Computed values

## NpP<sub>2</sub>S<sub>6</sub> (space group P4<sub>2</sub>/m, no. 84), 237Np Mössbauer spectroscopy
r²SCAN+rVV10 results
isomer shift against NpAl2 (Np): 1 mm/s

## Y<sub>3</sub>Au<sub>2</sub>Ga (space group P4/mmm, no. 123)
r2SCAN results
formation energy: -0.83 eV/atom

## CdSiAsP (space group I212121), holes
r²SCAN + spin-orbit coupling results
Seebeck coefficient at 300 K (doping 1e+18 per cm³): 397 μV/K
Seebeck coefficient at 300 K (doping 1e+19 per cm³): 224 μV/K
Seebeck coefficient at 300 K (doping 1e+20 per cm³): 133 μV/K
Seebeck coefficient at 300 K (doping 1e+21 per cm³): 73 μV/K

## BaRh<sub>2</sub>F<sub>12</sub> (space group P-1, no. 2)
r²SCAN+rVV10 results
energy above hull: 0.0 meV/atom
cohesive energy: 3.81 eV/atom
density: 4.74 g/cm³

## ordered Mg<sub>0.75</sub>Zn<sub>0.25</sub>Se (space group P-43m, no. 215), holes in the valence band
HSE06 + spin-orbit coupling results
Seebeck coefficient at 900 K (doping 1e+18 per cm³): 737 μV/K
Seebeck coefficient at 900 K (doping 1e+19 per cm³): 539 μV/K
Seebeck coefficient at 900 K (doping 1e+20 per cm³): 343 μV/K
Seebeck coefficient at 900 K (doping 1e+21 per cm³): 168 μV/K

## Lu<sub>5</sub>In<sub>3</sub>O (space group I4/mcm, no. 140)
r2SCAN results
highest phonon energy: 52 meV

## LuCoC2 (space group Amm2)
r2SCAN results
absorption of a small sphere in water (400 to 700 nm): 11 μm²/μm³
absorption of a small sphere in water (700 to 1350 nm): 9.0 μm²/μm³

## Lu<sub>4</sub>MgGe<sub>4</sub> (space group Pnma, no. 62)
r²SCAN, harmonic results
top of the phonon spectrum by r2SCAN: 291 cm⁻¹
lowest phonon among the waves that double the cell (negative if imaginary) by r2SCAN: 26 cm⁻¹
ratio of the lowest phonon gap's upper edge to its lower (1 if there is no gap) by r2SCAN: 1.06
root-mean-square displacement of Ge along one axis at 0 K by r2SCAN: 0.0416 Å
mean frequency of Ge's vibrations by r2SCAN: 155 cm⁻¹
mean force constant of Ge by r2SCAN: 113 N/m

## Sr<sub>2</sub>ZnCd<sub>3</sub>Ge<sub>2</sub>Si<sub>2</sub> (space group C2, no. 5)
r²SCAN+SOC results
volume: 22.3 Å³/atom

## Tl<sub>2</sub>La<sub>2</sub>PaS<sub>6</sub> (space group C2/m, no. 12)
r²SCAN+rVV10 results
sizes of spin moments (with spin-orbit coupling, Pa): 0.80 μB
net spin moment (with spin-orbit coupling): 0.93 μB per formula unit

## Ag<sub>2</sub>MgTeS<sub>4</sub> (space group Imma, no. 74)
r2SCAN results
nearest neighbours (Mg–S): 2.62 Å
nearest neighbours (Te–S): 2.67 Å
nearest neighbours (Ag–S): 2.71 Å

## sodium chloride (100) on strontium molybdate (001)
r²SCAN+rVV10 with HSE06 band edges results
valence offset (film less substrate): 0.206 eV
conduction offset (film less substrate): 1.71 eV

## Y<sub>3</sub>RhAu<sub>2</sub>Zn<sub>3</sub> (space group P-62m, no. 189)
r2SCAN results
absorption of a small sphere in water (400 to 700 nm): 22 μm²/μm³
absorption of a small sphere in water (700 to 1350 nm): 5.6 μm²/μm³

## SrCa5Te6 (space group C2/m)
r²SCAN+rVV10 results
vibrational free energy (50 K): 22 meV/atom
vibrational free energy (100 K): 16 meV/atom
vibrational free energy (200 K): -10 meV/atom
vibrational free energy (298 K): -47 meV/atom
vibrational free energy (600 K): -205 meV/atom
vibrational free energy (1000 K): -474 meV/atom

## Ta5WMo4 (space group P4/mmm)
r2SCAN results
unscreened plasma energy of free electrons: 7.66 eV
least unscreened plasma energy over polarisations: 7.23 eV
lowest plasmon: 14.94 eV
plasmonic quality −ε1/ε2 at 633 nm: 0.19
sunlight absorbed by an opaque piece: 34 %
daylight through a 10 nm film: 27 %

## a-Al<sub>2</sub>O<sub>3</sub> with a Ba<sub>3</sub>Pt metal gate
r²SCAN with HSE06 band edges results
remark: a learned potential made the glass; doubtful
hole barrier: 5.12 eV

## Co<sub>5</sub>CuGa<sub>4</sub> (space group P4/mmm, no. 123)
r2SCAN results
bulk modulus: 174 GPa

## CaCrSiO<sub>5</sub> (space group C2/c, no. 15)
r²SCAN+U results
electron mass (along c): 0.33 m_e
electron mass (normal to the bc plane): 8.7 m_e
electron mass (along b): 14 m_e

## CaB4S7 (space group Pmn21), Ca vacancy
r²SCAN with HSE06 band edges results
transition level above valence band (+2/-1): 0.84 eV
transition level below conduction band (+2/-1): 2.93 eV
transition level above valence band (-1/-2): 1.13 eV
transition level below conduction band (-1/-2): 2.65 eV

## glassy Fe<sub>0.72</sub>B<sub>0.22</sub>Ge<sub>0.06</sub>
r2SCAN results
remark: a learned potential made the glass
density: 7.353 g/cm³
mean coordination: 12.015
mean bond length: 2.468 Å
formation energy: 0.015 eV/atom

## TiNiCu<sub>4</sub>Al<sub>2</sub> (space group Pmmm, no. 47), -2% biaxial strain in the (010) plane
SevenNet-0 (machine-learned potential) results
remark: doubtful: it relaxed to a cell whose proportions differ from the given one's by over 8%
volume: 12.6 Å³/atom

## SrO2 (space group C2/c)
AM05 results
electron effective mass: 1.06 m_e

## tetragonal yttrium niobate (space group I4<sub>1</sub>/a, no. 88), holes in the valence band
r²SCAN + spin-orbit coupling results
Seebeck coefficient at 900 K (doping 1e+18 per cm³): 846 μV/K
Seebeck coefficient at 900 K (doping 1e+19 per cm³): 648 μV/K
Seebeck coefficient at 900 K (doping 1e+20 per cm³): 449 μV/K
Seebeck coefficient at 900 K (doping 1e+21 per cm³): 251 μV/K

## MgAg<sub>2</sub>Au<sub>9</sub> (space group P4/mmm, no. 123)
r2SCAN results
plasma frequency: 7.42 eV
rms Fermi velocity: 11.5 ×10⁵ m/s
resistivity times mean free path: 10.6 ×10⁻¹⁶ Ω m²
lowest plasma frequency: 7.20 eV
highest plasma frequency: 7.52 eV
resistivity times mean free path along best axis: 10.4 ×10⁻¹⁶ Ω m²